First-principles data

compound  symmetry  functional  volume of the conventional unit cell [Å³]  number of atoms in the cell
In3Sn  Fm-3m  PBE+D3  437.1  16